First-principles data

[r2SCAN+rVV10] monoclinic HfZrO4(001) [ferroelectric hafnia (100)] covered by ZnAl2S4(100): work of separation = 1.38 J/m^2, shortest interatomic distance across the interface = 1.75 Å, dipole-induced potential shift at the interface = 0.74 eV
[r2SCAN+rVV10] Xe(111) covered by FeNi3(111) (remark: this method failed a lab check: work of separation): work of separation = 0.238 J/m^2
[r2SCAN+rVV10] bilayer Bi3Se4 (remark: this method failed a lab check: work of separation): work of separation = 0.312 J/m^2
[r2SCAN+rVV10] Cu2O(111) covered by Ti(0001) (remark: this method failed a lab check: work of separation): work of separation = 5.60 J/m^2